{"formula": "glassy W0.41Si0.17N0.42", "xc": "r2SCAN", "remark": "a learned potential made the glass; this method failed its lab check", "thermal conductivity at 300 K [W m⁻¹ K⁻¹]": 1.86, "electronic thermal conductivity at 300 K [W m⁻¹ K⁻¹]": 1.42, "lattice thermal conductivity κ_L at 300 K [W m⁻¹ K⁻¹]": 0.43}
{"formula": "amorphous W62Ni14Nb13Mo11", "xc": "r2SCAN", "remark": "a learned potential made the glass; some cells are partly ordered; this method failed its lab check", "thermal conductivity at 300 K [W m⁻¹ K⁻¹]": 6.25, "electronic thermal conductivity at 300 K [W m⁻¹ K⁻¹]": 5.67, "lattice thermal conductivity κ_L at 300 K [W m⁻¹ K⁻¹]": 0.58}
{"formula": "non-crystalline Mo0.46Ni0.27W0.27", "xc": "r2SCAN", "remark": "a learned potential made the glass; this method failed its lab check", "thermal conductivity at 300 K [W m⁻¹ K⁻¹]": 6.65, "electronic thermal conductivity at 300 K [W m⁻¹ K⁻¹]": 5.99, "lattice thermal conductivity κ_L at 300 K [W m⁻¹ K⁻¹]": 0.66}
{"formula": "amorphous Zr54Ca46", "xc": "r2SCAN", "remark": "a learned potential made the glass; the alloy has partly unmixed; this method failed its lab check", "thermal conductivity at 300 K [W m⁻¹ K⁻¹]": 4.77, "electronic thermal conductivity at 300 K [W m⁻¹ K⁻¹]": 4.34, "lattice thermal conductivity κ_L at 300 K [W m⁻¹ K⁻¹]": 0.43}